Simulation summary

Formula  Symmetry  Case  Method  Remark  Result
rutile-type WO2  -  -  DFT-r2SCAN  -  density of states within about 0.4 eV of the Fermi energy 0.278 states/eV per atom
Zn5Ir6Nb  #65  -  DFT-r2SCAN  -  interband contribution to ε2 at 0.5 eV 43; interband contribution to ε2 at 0.75 eV 28; interband contribution to ε2 at 1 eV 18; interband contribution to ε2 at 1.25 eV 15; interband contribution to ε2 at 1.5 eV 18; interband contribution to ε2 at 2 eV 19
CrMgCa2O6  #87  -  DFT (LDA)  -  conduction-band effective mass 1.00 m_e
Ni2ScB2C  #139  (100) surface, slab thickness = 10.0 Å  r2SCAN+rVV10  -  surface energy σ 2.8 J m⁻²
Pb (001)/TiO2-ended BaTiO3 (001) (cubic perovskite type) interface  -  -  r2SCAN+rVV10  this method failed a lab check: a work of adhesion's change between two substrates  work of interfacial separation per unit area 0.610 J m⁻²; W_adh (upper limit 2 × metal surface energy) 0.607 J m⁻²; θc 72.4 deg
GaLaF6  #166  -  DFT-r2SCAN  -  electron occupation of the 4p subshell per gallium atom 0.5; occupied Ga 4p band centre relative to the VBM -3.38 eV; electron occupation of the 2p subshell per fluorine atom 5.6; occupied F 2p band centre relative to the VBM -1.94 eV
NiAsTe4  #10  -  r2SCAN+rVV10  -  single-crystal elastic constant C11 41.6 GPa; single-crystal elastic constant C12 27.8 GPa; single-crystal elastic constant C13 26.6 GPa; single-crystal elastic constant C22 77.7 GPa; single-crystal elastic constant C23 39.9 GPa; single-crystal elastic constant C33 67.2 GPa
Ga4AuPtSc2  #38  -  DFT-r2SCAN  -  modulus of elasticity in shear 61.7 GPa; Young's modulus E 159 GPa; Poisson's ratio 0.28; calculated density 9.21 g/cm3; bulk modulus 122 GPa; A^U 0.52
IrLiSe2  #166  -  BEEF-vdW  doubtful: the result may have an error that comes from the set-up or the analysis  wavenumber of the lowest-lying optical phonon at the Brillouin zone centre (negative if imaginary) -138.2 cm-1
Ir2Ti2Sr  #139  -  DFT-r2SCAN  -  V/N 20 Å3/atom
Ru7Ta  #187  at T = 300 K  DFT-r2SCAN  -  phonon frequency below which 50% of the heat is carried 118 cm-1; phonon frequency below which 90% of the heat is carried 189 cm-1
Ga2AgLiTe4  #82  -  r2SCAN+rVV10  -  distance to the convex hull 0.0 meV atom⁻¹; energy of cohesion 3.12 eV/atom; calculated density 5.34 g/cm3; energy of formation including the spin-orbit interaction -0.502 eV/atom
C11H10BrNO2  #4  -  r2SCAN+rVV10  -  V/N 10 Å3/atom
Sc2NiPdC  P4/mmm  -  DFT-r2SCAN  -  magnitude of the Ni quadrupole coupling constant 26.3 MHz; highest NQR transition frequency for Ni 13.1 MHz; principal component of the electric field gradient at the palladium site 2.05 ×10²¹ V/m²; η of the EFG at Pd 0.00; magnitude of the Pd quadrupole coupling constant 32.7 MHz; highest NQR transition frequency for Pd 9.81 MHz
TiSn9O20  C2/m  O vacancy, site 4i at 0.06 0 0.25  r2SCAN with HSE06 band edges  -  no. of unpaired electrons for defect charge +2 0.00; no. of unpaired electrons for defect charge +1 1; no. of unpaired electrons for defect charge 0 0.00
GaFeZnO4  #74  -  r2SCAN+U  -  V/N 11 Å3/atom
ordered Ga0.5Al0.5BN2  #38  -  DFT-PBEsol  -  polycrystalline P-wave velocity 10.70 km/s; polycrystalline transverse sound velocity 6.363 km/s; Debye temperature derived from elastic moduli 1039 K
LaCaSe2  #123  -  MACE-MPA-0 (machine-learned potential)  -  wavenumber of the lowest-lying optical phonon at the Brillouin zone centre (negative if imaginary) 75.07 cm-1
Mn2Fe2NiIrGa2  P-4m2  -  r2SCAN + SOC  -  Ni orbital moment for magnetization along the b axis 0.021 μB; Ir orbital moment for magnetization along the b axis 0.018 μB; orbital moment per Ni atom (M ∥ a) 0.024 μB
IrCo2GeSi2  P4mm  -  DFT-r2SCAN  -  density of states within about 0.2 eV of the Fermi energy 0.630 states/eV per atom
junction between AgNbO3 and AgTaO3, strained to SrTiO3 (001)  -  -  a dielectric-dependent hybrid + SOC  this method failed a lab check: barrier for electrons  CBM of AgTaO3 relative to AgNbO3 0.792 eV
tetragonal GeO2 (100) grown on orthorhombic SnS (100)  -  -  r2SCAN+rVV10  -  interface separation energy 0.37 J m⁻²; shortest interatomic distance across the interface 2.87 Å; interface dipole 1.25 eV
MgVIr2  P4/mmm  -  DFT-r2SCAN  -  nearest-neighbour V–Ir distance 2.59 Å; nearest-neighbour Mg–Ir distance 2.76 Å
Na3ScB2O6  #14  -  DFT-r2SCAN  -  single-crystal elastic constant C46 24.2 GPa